CaGa2S4 (P21/c) by r2SCAN shifted to the HSE06 gap → RI at 589 nm (53° from the c axis) 2.29, index of refraction along b at a wavelength of 589 nm 2.29, refractive index at 589 nm in a direction 34° from the a axis 2.34
C2H6O2N4 (P21/c) by r2SCAN+rVV10 shifted to the HSE06 gap → refractive index at 589 nm in a direction 37° from the a axis 1.53, index of refraction along b at a wavelength of 589 nm 1.74, RI at 589 nm (38° from the c axis) 1.85
Rb2K3InI6 (C2/m) by r2SCAN+rVV10 shifted to the HSE06 gap → RI at 589 nm (43° from the c axis) 1.90, index of refraction along b at a wavelength of 589 nm 1.90, refractive index at 589 nm in a direction 29° from the a axis 1.91
TiS2 (P63/mmc) by r2SCAN+rVV10 shifted to the HSE06 gap → ordinary refractive index at 589 nm 4.21, RI at 589 nm (along c) 3.22; vs measured: TiS2 (P-3m1): refractive index 3.79 (at 589 nm, only one index listed)
Ag2SnGeBr6 (R3) by r2SCAN+rVV10 shifted to the HSE06 gap → ordinary refractive index at 589 nm 2.41, RI at 589 nm (along c) 2.38
Sn3GeS6 (P21/m) by r2SCAN+rVV10 shifted to the HSE06 gap → RI at 589 nm (35° from the c axis) 3.03, refractive index at 589 nm in a direction 19° from the a axis 3.34, index of refraction along b at a wavelength of 589 nm 3.33
CuMoTeO6 (P21212) by r2SCAN+rVV10 shifted to the HSE06 gap → n (E ∥ a, λ = 589 nm) 2.19, index of refraction along b at a wavelength of 589 nm 2.25, RI at 589 nm (along c) 2.08
C30H28N2O4 (P-1) by r2SCAN+rVV10 shifted to the HSE06 gap → refractive index at 589 nm in a direction 33° from the b axis 1.65, refractive index at 589 nm in a direction 32° from the a axis 1.89, RI at 589 nm (28° from the c axis) 1.95